Calculations on Sn4Se7S in R3m with SCAN+rVV10 yield a cell volume V (hexagonal axes) of 950.9 Å³ and a number of atoms in the cell of 36.
With PET-OMAD-S (machine-learned potential), we obtain for Cd6Mg2Se5Te3 in P3m1 a unit cell volume of 479.3 Å³, a number of atoms in the cell of 16 and a volume per atom of 29.95 Å³.
Calculations on BaPtIn3 in P4/nmm with r²SCAN yield a cell volume V (10 atoms) of 270.2 Å³.
With r²SCAN, we obtain for Zn3CdTe2Se2 in Cmm2 a unit cell volume (16 atoms) of 433.5 Å³.
With PET-MAD-S 1.6 (machine-learned potential), we obtain for BeCu2SiS4 in I-42m a unit cell volume (Z = 2) of 265.1 Å³ and a volume per atom of 16.57 Å³.
Calculations on Sr2AcYO4I2 in Amm2 with HSE yield a volume of the unit cell of 492.2 Å³, a number of atoms in the cell of 20 and a volume per atom of 24.61 Å³.
With PET-MAD-S 1.6 (machine-learned potential), we obtain for SrPd4Ag in F-43m a volume of the unit cell (24 atoms) of 440.8 Å³ and a volume per atom of 18.37 Å³.
Calculations on FrPaO3 in Pm-3m with r2SCAN+rVV10 yield a volume of the conventional unit cell (5 atoms) of 87.75 Å³ and a volume per atom of 17.55 Å³.
Calculations on SrBiCoSbO6 in R3 with r2SCAN+U yield a volume of the unit cell (hexagonal axes) of 388.2 Å³, a number of formula units Z of 3 and a volume per atom of 12.94 Å³.
With GGA-PBEsol, we obtain for Fe3Co2Ni3 in Pm a cell volume V (Z = 1) of 85.20 Å³.
Calculations on TaVN in P4/nmm with PET-OMAD-S (machine-learned potential) yield a volume of the conventional unit cell of 68.00 Å³ and a number of formula units Z of 2.
Calculations on BiPtO4 in P2/m with r2SCAN+rVV10 yield a conventional cell volume of 541.8 Å³, a number of atoms in the cell of 42 and a volume per atom of 12.90 Å³.
Calculations on Fe5Al3 in Im-3m with DFT-LDA yield a volume of the unit cell (16 atoms) of 173.8 Å³.
Calculations on Li2ZnGeS4 in C2 with GGA-PBEsol yield a cell volume V (16 atoms) of 314.5 Å³.
Calculations on BaSr3O8 in Immm with MACE-MPA-0+D3(BJ) (machine-learned potential) yield a cell volume of 363.8 Å³, a number of formula units Z of 2 and a volume per atom of 15.16 Å³.
Calculations on CrPd5Te in P4/mmm with MACE-MPA-0 (machine-learned potential) yield a volume of the unit cell (Z = 1) of 120.0 Å³.
With r2SCAN+D4, we obtain for AlGaSb2 in P-4m2 a unit cell volume of 115.6 Å³ and a number of atoms in the cell of 4.
With rigid-ion Morse (force field), we obtain for CaZn3O4 in R3m a cell volume V (hexagonal axes, 24 atoms) of 315.7 Å³.
Calculations on TaNb2Bi in P4/nmm with r²SCAN yield a cell volume V of 172.6 Å³ and a number of formula units Z of 2.
Calculations on Ac2Cu2O5 in P42/m with r2SCAN+U yield a volume of the conventional unit cell (18 atoms) of 265.9 Å³ and a volume per atom of 14.77 Å³.
With r²SCAN, we obtain for Pd4InAl3 in R-3m a conventional cell volume (hexagonal axes, 24 atoms) of 362.2 Å³.
With r²SCAN, we obtain for GaSCl in P213 a unit-cell volume (48 atoms) of 1224 Å³.
Calculations on HfTaSi in Amm2 with PET-MAD-S 1.6 (machine-learned potential) yield a volume of the unit cell (12 atoms) of 208.0 Å³.
Calculations on CoNiPd2 in P-6m2 with SevenNet-l3i5 (machine-learned potential) yield a cell volume (Z = 2) of 107.4 Å³.
Calculations on PdGaIn4 in P4/mmm with GGA-PBEsol yield a volume of the unit cell (6 atoms) of 136.4 Å³ and a volume per atom of 22.73 Å³.
Calculations on V2Si2O7 in P-1 with r2SCAN+U yield a unit-cell volume of 118.8 Å³ and a number of formula units Z of 1.
Calculations on BeAl3As3Se in Pmn21 with HSEsol yield a unit cell volume (Z = 2) of 337.0 Å³.
Calculations on BaGaPbH in P3m1 with r2SCAN+rVV10 yield a volume of the conventional unit cell of 98.56 Å³, a number of atoms in the cell of 4 and a volume per atom of 24.64 Å³.
With GGA-PBE, we obtain for Cs3ScV2O8 in P-3m1 a volume of the conventional unit cell (Z = 1) of 261.8 Å³.
Calculations on LuTiSi in P4/nmm with GGA-PBEsol yield a unit cell volume (6 atoms) of 113.1 Å³.
With PW91, we obtain for ZrPdSi2 in Pmc21 a conventional cell volume of 133.1 Å³ and a number of formula units Z of 2.
With GGA-PBEsol, we obtain for TiMo3W2PtCu in Pm a unit cell volume (Z = 1) of 119.5 Å³.